Simulation summary

1. columbite-type cadmium metavanadate: r2SCAN meta-GGA κph,a (300 K, r2SCAN BTE) 2.48 W/m-K, lattice thermal conductivity along the b axis at 300 K (BTE, r2SCAN) 2.00 W/m-K, c-axis lattice thermal conductivity at 300 K from the Boltzmann transport equation with r2SCAN 4.25 W/m-K, MFP below which phonons contribute 50% of κ_lat at 300 K (r²SCAN, BTE) 12.4 nm, directionally averaged lattice thermal conductivity κl at 300 K for a monoisotopic composition (Peierls–Boltzmann equation, r2SCAN) 2.94 W/m-K, four-phonon scattering fraction for heat-carrying modes at 300 K from the Boltzmann transport equation with r2SCAN 9.0 %
2. Cu2Al2SeS3 in C2: r2SCAN meta-GGA κph,a (300 K, r2SCAN BTE) 6.30 W/m-K, lattice thermal conductivity along the b axis at 300 K (BTE, r2SCAN) 5.76 W/m-K, c-axis lattice thermal conductivity at 300 K from the Boltzmann transport equation with r2SCAN 6.20 W/m-K, MFP below which phonons contribute 50% of κ_lat at 300 K (r²SCAN, BTE) 199.3 nm, directionally averaged lattice thermal conductivity κl at 300 K for a monoisotopic composition (Peierls–Boltzmann equation, r2SCAN) 6.11 W/m-K, four-phonon scattering fraction for heat-carrying modes at 300 K from the Boltzmann transport equation with r2SCAN 11.8 %
3. AgCu2PS4 in Pmn2_1: r2SCAN meta-GGA κph,a (300 K, r2SCAN BTE) 1.27 W/m-K, lattice thermal conductivity along the b axis at 300 K (BTE, r2SCAN) 1.14 W/m-K, c-axis lattice thermal conductivity at 300 K from the Boltzmann transport equation with r2SCAN 1.33 W/m-K, MFP below which phonons contribute 50% of κ_lat at 300 K (r²SCAN, BTE) 67.2 nm, directionally averaged lattice thermal conductivity κl at 300 K for a monoisotopic composition (Peierls–Boltzmann equation, r2SCAN) 1.25 W/m-K, four-phonon scattering fraction for heat-carrying modes at 300 K from the Boltzmann transport equation with r2SCAN 20.8 %
4. MgCd2S3 in Imm2: r2SCAN+rVV10 κph,a (300 K, r2SCAN BTE) 10.11 W/m-K, lattice thermal conductivity along the b axis at 300 K (BTE, r2SCAN) 6.75 W/m-K, c-axis lattice thermal conductivity at 300 K from the Boltzmann transport equation with r2SCAN 7.84 W/m-K, MFP below which phonons contribute 50% of κ_lat at 300 K (r²SCAN, BTE) 135.9 nm, directionally averaged lattice thermal conductivity κl at 300 K for a monoisotopic composition (Peierls–Boltzmann equation, r2SCAN) 8.46 W/m-K, four-phonon scattering fraction for heat-carrying modes at 300 K from the Boltzmann transport equation with r2SCAN 20.2 %